Computed values

Calculations on Gd3CeO4 in #38 with GGA-PBE (remark: another spin order may be lower) yield a magnetic moment of 24.30 μB/formula unit.

With r²SCAN, we obtain for NiZnCr3O8 in Cmc21 (remark: another spin order may be lower) a magnetic moment of 4.00 μB/formula unit.